Computed values

Formula	Symmetry	Theory	Interband ε2 (3 eV)	Interband ε2 (5 eV)
Ag4SbSe	P4/mmm	r2SCAN	7.5	6.8